DFT results

At the HSE06+D3(BJ) level, rhombohedral PtTe (R-3m, no. 166) (-1.6% biaxial strain parallel to (0001)) shows a lowest optical phonon at the zone centre (negative if imaginary) of 101.2 cm⁻¹.

According to DFT-r2SCAN, rhombohedral Ba2Ga6PdPt (R-3m, no. 166) has an interband ε2 (3 eV) of 13 and an interband ε2 (5 eV) of 5.6.

At the r2SCAN+rVV10 shifted to the HSE06 gap level, C14H26MgO20S2 (P-1) shows a refractive index at long wavelengths of 1.65, an electronic permittivity of 2.73, a refractive index at 589 nm of 1.69, a birefringence at long wavelengths of 0.270, a birefringence at 589 nm of 0.309 and a Abbe number of 24.

According to r2SCAN with hybrid band edges, the Sc0.9Mg0.1O1.24N0.14/GaP interface (remark: a learned potential made the glass; this method failed its lab check) has an electron barrier of 1.197 eV and a hole barrier of 1.375 eV.

According to r2SCAN+rVV10 with HSE06 band edges, RuAl2(001) covered by In6S7(001) has a valence offset (film less substrate) of -0.78 eV and a conduction offset (film less substrate) of -0.67 eV.

According to r2SCAN+rVV10, BaSrCuAl (R3m) has a plasma frequency of 2.75 eV, a rms Fermi velocity of 3.20 ×10⁵ m/s, a resistivity times mean free path of 26.5 ×10⁻¹⁶ Ω m², a lowest plasma frequency of 1.84 eV, a highest plasma frequency of 3.11 eV and a resistivity times mean free path along best axis of 21.5 ×10⁻¹⁶ Ω m².

According to DFT-r2SCAN, monoclinic erbium pyrosilicate (C2/m, no. 12) has a mean on site force constant (Er) of 266 N/m, a mean on site force constant (Si) of 723 N/m and a mean on site force constant (O) of 308 N/m.

At the DFT-r2SCAN level, the tetragonal Ni2P2Zr (101) surface (I4/mmm, no. 139) (P-terminated, with Ni beneath) shows a tensile surface stress averaged over directions of 1.9 N/m.

At the DFT-r2SCAN level, Y3Zr3Sb5As (Cm) shows a mean distance from Sb to its 6 nearest neighbours of 3.006 Å and a mean distance from As to its 6 nearest neighbours of 2.838 Å.

According to DFT-r2SCAN, MgCoPt2 (P4/mmm) has a cohesive energy with spin-orbit coupling of 4.61 eV/atom.

At the r2SCAN+rVV10 level, hexagonal CsNpPo2 (P6_3/mmc, no. 194) shows a hole mass (in the ab plane) of 0.46 m_e.

According to DFT-HSE06, Se vacancy in Ag2Ga2SeS3 (C2) has a transition level above valence band (+2/0) of 0.93 eV, a transition level below conduction band (+2/0) of 1.10 eV, a transition level above valence band (0/-1) of 1.52 eV, a transition level below conduction band (0/-1) of 0.51 eV, a transition level above valence band (-1/-2) of 1.97 eV and a transition level below conduction band (-1/-2) of 0.06 eV.

According to r2SCAN+rVV10, the (30-2) surface of Sc2Ti3Si4 (P21/c) has a work function of 3.9 eV.

At the DFT-r2SCAN level, CoGe (Pnma) shows a largest atomic moment of 1.03 μB, a magnetisation of 0.00 T and a lead of parallel spins over the best other order of -55.2 meV per magnetic atom.

At the r2SCAN+U+rVV10 level, C12H14MnN4O14 (P-1) shows a hole mass (at 20° from [110]) of 13 m_e and a hole mass (at 19° from [1−10]) of 48 m_e.

At the DFT-HSE06 level, Ga at a substitutional site neighboring Zn at a substitutional site in diamond cubic elemental silicon shows a binding energy (positive if they attract) (Fermi level at the valence band's top) of 1.18 eV, a binding energy (positive if they attract) (Fermi level at mid-gap) of 0.70 eV, a binding energy (positive if they attract) (Fermi level at the conduction band's bottom) of -0.39 eV and a binding energy (positive if they attract) (between neutral defects) of 1.18 eV.